Calculated properties

laitakarite (Bi₄Se₃) [R3̄m], Cd at the Bi position (3-fold site), 1/16 substitution by TM (remark: doubtful: it includes the strain energy of another functional's geometry) => ΔE_sub 1.0 eV
Cu₇Sn intermetallic [Fm3̄m], Sb at the Sn position, 1/4 substitution by r2SCAN+SOC (remark: doubtful: it includes the strain energy of another functional's geometry) => ΔE_sub 0.2 eV
Hf₂Pt₃Se₅Te₅ [Cm], As at the Se position (site 1 of 5), 1/10 substitution by rVV10 (remark: doubtful: it relaxed to a cell whose proportions differ from the given one's by over 8%) => ΔE_sub 0.1 eV
Mn3Co [Pm-3m], Ru substituting for Co, 1 in 8 by r2SCAN (remark: doubtful: it includes the strain energy of another functional's geometry) => ΔE_sub 0.2 eV
Ge₃Si₂Sn [Pmm2], Al at the Sn position (site 2 of 2), 1/8 substitution by r2SCAN => ΔE_sub -0.1 eV
LaCu₂Sb₂ (lanthanum copper antimonide) [Cmme], Cd at the Sb position (4-fold site), 1/12 substitution by r2SCAN-L (remark: doubtful: it includes the strain energy of another functional's geometry) => ΔE_sub 0.0 eV
YRhAu₂ intermetallic [P4/mmm], Lu at the Y position, 1/8 substitution by PBEsol => ΔE_sub -0.1 eV
LaPPd₂Sb [Cmme], Ag at the Pd position (5-fold site), 1/12 substitution by MS1 (remark: doubtful: it includes the strain energy of another functional's geometry) => ΔE_sub 1.5 eV
PtAuAgZn intermetallic [P4mm], Mn at the Pt position, 1/8 substitution by r2SCAN+rVV10 => ΔE_sub 0.2 eV
HfNb₂N₃ (hafnium niobium nitride) [P6̄m2], C at the N position (site 1 of 3), 1/24 substitution by HSE06 => ΔE_sub 1.3 eV
Hf₃TaAl₂C₂ (hafnium tantalum aluminum carbide) [P3m1], Y at the Hf position (site 2 of 3), 1/12 substitution by PET-MAD-S 1.6 (machine-learned potential) => ΔE_sub 1.2 eV
C₃Hf₈N₄ [C2/m], Si at the C position (site 1 of 2), 1/6 substitution by r2SCAN (remark: doubtful) => ΔE_sub 4.1 eV